formula & space group & functional & result \\
\hline
PoAsBr & P3m1 & r²SCAN+D3(BJ) & unit cell volume (Z = 1) 87.33 Å³ \\
intermetallic NbMn & Pm-3m, #221 & DFT-LDA & unit cell volume (2 atoms) 27.03 Å³ \\
Sr5Pd & P4/mmm & r2SCAN meta-GGA & unit cell volume 266.1 Å³; number of atoms in the cell 6 \\
lithium silver iodide Li3AgI4 & Pmm2, #25 & r2SCAN meta-GGA & unit cell volume 268.2 Å³; number of atoms in the cell 8; volume per atom 33.53 Å³ \\
intermetallic Ba2SrLa5Ga12 & Pmm2, #25 & r²SCAN+rVV10 & unit cell volume (Z = 1) 540.4 Å³; volume per atom 27.02 Å³ \\
delta′-niobium nitride & - & r2SCAN meta-GGA & unit cell volume 42.64 Å³; number of atoms in the cell 4 \\
Pt4Sn & Cmmm & DFT (PBE) & unit cell volume 660.8 Å³; number of formula units Z 8; volume per atom 16.52 Å³ \\
copper silicide Cu4Si & P213, #198 & r2SCAN meta-GGA & unit cell volume 233.6 Å³; number of atoms in the cell 20 \\
manganese tin selenide MnSnSe4 & C2/m, #12 & r²SCAN+rVV10 & unit cell volume 285.5 Å³; number of atoms in the cell 12 \\
Nowotny–Juza CdLiP & - & DFT (PBEsol) & unit cell volume 220.4 Å³; number of formula units Z 4 \\
AlGa2As2P & Cm, #8 & r2SCAN meta-GGA & unit cell volume (Z = 4) 526.8 Å³ \\
copper silicide Cu6Si & R-3m, #166 & r2SCAN meta-GGA & unit cell volume (hexagonal axes, 21 atoms) 243.1 Å³; volume per atom 11.57 Å³ \\
intermetallic Pt5Cu & P-62m, #189 & r2SCAN meta-GGA & unit cell volume (Z = 1) 89.32 Å³ \\
Bi4Ir4Se3S & R3, #146 & SCAN+rVV10 & unit cell volume (hexagonal axes) 728.6 Å³; number of atoms in the cell 36 \\
barium yttrium gold selenide BaYAuSe3 & C2/m, #12 & r²SCAN+rVV10 & unit cell volume (Z = 4) 713.8 Å³ \\
barium niobium zirconium oxide Ba2NbZrO6 & P4/mmm, #123 & DFT (PBE) & unit cell volume 146.4 Å³; number of atoms in the cell 10 \\
lead mercury tin sulfide Pb3HgSnS5 & R3m, #160 & PET-OMat-S (machine-learned potential) & unit cell volume (hexagonal axes) 765.4 Å³; number of atoms in the cell 30 \\
magnesium cadmium zinc selenide Mg2CdZnSe4 & R3m, #160 & DFT (PBEsol) & unit cell volume (hexagonal axes) 486.7 Å³; number of atoms in the cell 24 \\
CuGe2Sb3 & Imm2, #44 & PET-MAD-S 1.6 (machine-learned potential) & unit cell volume 334.6 Å³; number of atoms in the cell 12 \\
beryllium cadmium sulfide BeCd4S5 & I-4, #82 & r2SCAN meta-GGA & unit cell volume (Z = 2) 454.2 Å³; volume per atom 22.71 Å³ \\
LiH2N & Fddd, #70 & PBE+D3 & unit cell volume (Z = 16) 485.2 Å³ \\
intermetallic Li5Mg4Hg & C2/m, #12 & r2SCAN meta-GGA & unit cell volume 394.6 Å³; number of formula units Z 2; volume per atom 19.73 Å³ \\
titanium molybdenum silicide Ti3MoSi4 & Pmmm, #47 & DFT (PBEsol) & unit cell volume (Z = 1) 113.5 Å³ \\
tetragonal barium titanate & P4mm, #99 & r²SCAN+D3(BJ) & unit cell volume (Z = 1) 64.01 Å³ \\